Computed values

PBEsol+DMFT gives orthorhombic TiZr₂TaN₄ (Pmm2) a Sommerfeld constant of 7.304 mJ/(mol K²).